compound; space group; method; result
La₅Pt₆; Cmmm, No. 65; r2SCAN; "volume of the unit cell 544.9 Å³; number of formula units Z 2"
GaGePb; R3̄m, No. 166; r²SCAN+SOC; volume of the unit cell (hexagonal axes, Z = 6) 502.5 Å³
Y2Si5; I41/amd; r2SCAN; volume of the unit cell (28 atoms) 544.9 Å³
Br₃Ca₂Cl₄Cs₄I; Amm2, No. 38; PET-OMAD-S (machine-learned potential); "volume of the unit cell 1037 Å³; number of atoms in the cell 28; volume per atom 37.05 Å³"
HfS₄Sn; P3m1, No. 156; vdW-DF-C09; volume of the unit cell (Z = 1) 133.9 Å³
NaTcCl6; R-3m; PET-MAD-S 1.6 (machine-learned potential); "volume of the unit cell (hexagonal axes, 24 atoms) 741.1 Å³; volume per atom 30.88 Å³"
Fe₂Si₂U; I4/mmm, No. 139; r2SCAN; volume of the unit cell (Z = 2) 156.2 Å³
Ba₂CrKO₈P; R3m, No. 160; HSE06; volume of the unit cell (hexagonal axes, Z = 3) 594.0 Å³
Al₃Co₂PtZr₃; P6̄2m, No. 189; r2SCAN; "volume of the unit cell 147.2 Å³; number of atoms in the cell 9; volume per atom 16.36 Å³"
Ga₂Se₃; P6₁, No. 169; PBEsol; volume of the unit cell (30 atoms) 739.5 Å³
Ge₂Pb₂Sn; Cm, No. 8; HISS; "volume of the unit cell 627.7 Å³; number of formula units Z 4"
HfS₆Te₂; C2/m, No. 12; r²SCAN+rVV10; "volume of the unit cell (18 atoms) 437.9 Å³; volume per atom 24.33 Å³"
gamma''-FeN; -; PBEsol; "volume of the unit cell 73.42 Å³; number of atoms in the cell 8"
MgN₂Nb; R3̄m, No. 166; r2SCAN; "volume of the unit cell (hexagonal axes) 125.2 Å³; number of formula units Z 3"
I₅NSr₄; C2/m, No. 12; r2SCAN; "volume of the unit cell 748.4 Å³; number of atoms in the cell 20"
tetragonal O₃RuSr; I4/mcm, No. 140; PET-OMat-S (machine-learned potential); volume of the unit cell (Z = 4) 248.4 Å³
AgCdBS3; Cc; r²SCAN+rVV10; "volume of the unit cell (24 atoms) 466.1 Å³; volume per atom 19.42 Å³"
TiNbSi2; Pmm2; PET-OMat-S (machine-learned potential); volume of the unit cell (Z = 1) 61.86 Å³
AuAg9InSn; P4mm; PBEsol; "volume of the unit cell 210.3 Å³; number of atoms in the cell 12; volume per atom 17.52 Å³"
AgLaO₂; P2/c, No. 13; r2SCAN; "volume of the unit cell (Z = 2) 145.9 Å³; volume per atom 18.24 Å³"
Al₂Ca₆Cd₃Mg; I4mm, No. 107; r2SCAN; "volume of the unit cell 660.5 Å³; number of formula units Z 2; volume per atom 27.52 Å³"
ZrNbGa2Sb2; P4mm; HSE06; "volume of the unit cell 121.5 Å³; number of atoms in the cell 6"
CMg₃Te; Pm3̄m, No. 221; r²SCAN+rVV10; "volume of the unit cell 88.80 Å³; number of formula units Z 1"
O₃SrZr; Cmcm, No. 63; SevenNet-l3i5 (machine-learned potential); "volume of the unit cell 575.4 Å³; number of atoms in the cell 40"